First-principles data

HSE06 run on melt-quenched amorphous Ti–O (33.3 at.% Ti and 66.7 at.% O), lead substituting for titanium, averaged over sites (remark: this method failed its lab check; a learned potential made the glass) finished: Anderson effective correlation energy U for the -1 charge state = -1.23 eV